Calculated properties

When BaIr2O6 (R3) is calculated with r2SCAN meta-GGA, the avg. Bader vol. (Ba) is 25.2 Å3, the avg. Bader vol. (Ir) is 11.3 Å3 and the avg. Bader vol. (O) is 13.3 Å3.
When Pb3(AsO4)Br3 (R3m) is calculated with r2SCAN+rVV10, the avg. Bader vol. (Pb) is 25.9 Å3, the avg. Bader vol. (As) is 7.6 Å3, the avg. Bader vol. (O) is 15.5 Å3 and the avg. Bader vol. (Br) is 41.3 Å3.
When Sr2NiPd4Sb3 (P-4m2) is calculated with r2SCAN meta-GGA, the avg. Bader vol. (Sr) is 19.0 Å3, the avg. Bader vol. (Ni) is 16.6 Å3, the avg. Bader vol. (Pd) is 22.3 Å3 and the avg. Bader vol. (Sb) is 25.6 Å3.
When Ti4Nb2C3Sb3 (C2/c) is calculated with r2SCAN meta-GGA, the avg. Bader vol. (Ti) is 9.6 Å3, the avg. Bader vol. (Nb) is 13.6 Å3, the avg. Bader vol. (C) is 13.5 Å3 and the avg. Bader vol. (Sb) is 25.7 Å3.
When GdNb2O6 (P-1) is calculated with r2SCAN meta-GGA, the avg. Bader vol. (Gd) is 14.8 Å3, the avg. Bader vol. (Nb) is 10.2 Å3 and the avg. Bader vol. (O) is 14.8 Å3.
When C11H10ClNO3 (P21) is calculated with r2SCAN+rVV10, the avg. Bader vol. (C) is 9.5 Å3, the avg. Bader vol. (H) is 5.1 Å3, the avg. Bader vol. (O) is 17.1 Å3, the avg. Bader vol. (N) is 12.6 Å3 and the avg. Bader vol. (Cl) is 29.6 Å3.
When CaY4Pt5 (P4/mmm) is calculated with r2SCAN meta-GGA, the avg. Bader vol. (Ca) is 13.3 Å3, the avg. Bader vol. (Y) is 14.2 Å3 and the avg. Bader vol. (Pt) is 28.3 Å3.
When BaAu2Se2 (I41/amd) is calculated with r2SCAN+rVV10, the avg. Bader vol. (Ba) is 27.1 Å3, the avg. Bader vol. (Au) is 29.3 Å3 and the avg. Bader vol. (Se) is 29.5 Å3.
We ran r2SCAN meta-GGA on Na6RhF12 (P-1) and found that its avg. Bader vol. (Na) is 8.5 Å3, its avg. Bader vol. (Rh) is 9.8 Å3 and its avg. Bader vol. (F) is 16.7 Å3.
When Ba2Fe2AlF11 (P32) is calculated with r2SCAN+U, the avg. Bader vol. (Ba) is 23.7 Å3, the avg. Bader vol. (Fe) is 10.0 Å3, the avg. Bader vol. (Al) is 3.0 Å3 and the avg. Bader vol. (F) is 13.7 Å3.
We ran r2SCAN meta-GGA on SrCoGe3 (I4mm) and found that its avg. Bader vol. (Sr) is 17.4 Å3, its avg. Bader vol. (Co) is 15.0 Å3 and its avg. Bader vol. (Ge) is 20.5 Å3.
When Mg4Pd5Cu (P4/mmm) is calculated with r2SCAN meta-GGA, the avg. Bader vol. (Mg) is 5.4 Å3, the avg. Bader vol. (Pd) is 23.5 Å3 and the avg. Bader vol. (Cu) is 12.2 Å3.
When RbCo2O4 (Pmmn) is calculated with r2SCAN+U, the avg. Bader vol. (Rb) is 26.1 Å3, the avg. Bader vol. (Co) is 7.0 Å3 and the avg. Bader vol. (O) is 12.4 Å3.
We ran r2SCAN meta-GGA on Sc5Ga2Sn2 (Cmce) and found that its avg. Bader vol. (Sc) is 12.8 Å3, its avg. Bader vol. (Ga) is 29.7 Å3 and its avg. Bader vol. (Sn) is 38.0 Å3.
We ran r2SCAN meta-GGA on HfMoAg (P4/nmm) and found that its avg. Bader vol. (Hf) is 14.8 Å3, its avg. Bader vol. (Mo) is 19.3 Å3 and its avg. Bader vol. (Ag) is 19.4 Å3.
We ran r2SCAN meta-GGA on Sr3Ag2Sn (Cmmm) and found that its avg. Bader vol. (Sr) is 21.3 Å3, its avg. Bader vol. (Ag) is 37.7 Å3 and its avg. Bader vol. (Sn) is 45.8 Å3.
We ran r2SCAN meta-GGA on Pd3ScO6 (Cmmm) and found that its avg. Bader vol. (Pd) is 13.6 Å3, its avg. Bader vol. (Sc) is 8.6 Å3 and its avg. Bader vol. (O) is 10.7 Å3.
When BaAu2F8 (I-4) is calculated with r2SCAN meta-GGA, the avg. Bader vol. (Ba) is 23.6 Å3, the avg. Bader vol. (Au) is 18.7 Å3 and the avg. Bader vol. (F) is 14.6 Å3.
We ran r2SCAN+rVV10 on TlCuHgS2 (P2/c) and found that its avg. Bader vol. (Tl) is 29.6 Å3, its avg. Bader vol. (Cu) is 16.4 Å3, its avg. Bader vol. (Hg) is 22.8 Å3 and its avg. Bader vol. (S) is 25.8 Å3.
When SrCu6Sb2 (P4/mmm) is calculated with r2SCAN meta-GGA, the avg. Bader vol. (Sr) is 20.2 Å3, the avg. Bader vol. (Cu) is 13.5 Å3 and the avg. Bader vol. (Sb) is 31.3 Å3.
We ran r2SCAN meta-GGA on DyRh3B2 (P6/mmm) and found that its avg. Bader vol. (Dy) is 15.0 Å3, its avg. Bader vol. (Rh) is 15.8 Å3 and its avg. Bader vol. (B) is 7.8 Å3.
We ran r2SCAN meta-GGA on Y2SiSe (I41/amd) and found that its avg. Bader vol. (Y) is 16.1 Å3, its avg. Bader vol. (Si) is 34.8 Å3 and its avg. Bader vol. (Se) is 31.9 Å3.
When La6RuZn2 (Amm2) is calculated with r2SCAN meta-GGA, the avg. Bader vol. (La) is 28.7 Å3, the avg. Bader vol. (Ru) is 28.4 Å3 and the avg. Bader vol. (Zn) is 30.8 Å3.
We ran r2SCAN meta-GGA on SrPdO2 (Cmme) and found that its avg. Bader vol. (Sr) is 15.7 Å3, its avg. Bader vol. (Pd) is 16.5 Å3 and its avg. Bader vol. (O) is 12.2 Å3.